Formula	Space group	System	Functional	Remark	Emission width at 300 K (hole capture at charge -1) [eV]
diamond cubic Si	-	substitutional Ni (NiSi)	r2SCAN with HSE06 band edges	further charges may be stable	0.22
barium hafnium oxide (Ba2HfO4)	I4/mmm	Mn at the Hf position (MnHf)	r2SCAN with HSE06 band edges	further charges may be stable	0.67